Computed values

| Crystal | Symmetry | System | Method | Remark | Result |
|---|---|---|---|---|---|
| (110) cubic NiP2 surface | - | outermost layer P, subsurface Ni2P2 | r²SCAN | - | work function 5.00 eV |
| (01-15) rhombohedral AgMgF3 surface | R-3c | - | r²SCAN | - | surface energy 0.77 J/m2 |
| HfZrO4 | Pc | Mg on Hf's site next to Si on Hf's site, an ordered alloy | HSE06 | the host may rearrange around Mg_Hf–Si_Hf(+1); a lower state of Mg_Hf–Si_Hf(+1) may be missing | net spin moment (charge +1) 1 μB |
| orthorhombic Ag2ZnGeS2Te2 | Fmm2 | - | PET-OMat-S (machine-learned potential) | - | energy of formation -0.23 eV/atom |